DFT results

Within r2SCAN with HSE06 band edges, a N_O center in orthorhombic SrZn2O3 (strontium zinc oxide) [Immm] (site 4j at 0.5 0 0.2) is found to have an E_CBM - E(3+/1+) of 2.69 eV, an E(1+/0) - E_VBM of 0.65 eV, a donor ionization energy (1+/0) of 2.33 eV, an acceptor ionization energy (0/1-) of 1.26 eV and an E_CBM - E(0/1-) of 1.72 eV.
Within hybrid DFT (HSE06), an Al_Zn center in 8H-zinc sulfide (site 2b at 1/3 2/3 0.38) is found to have a donor ionization energy (1+/0) of 0.04 eV. As measured, ZnS (phase not stated) has a defect level below the conduction band of 0.1 eV (for Al, donor, approximate).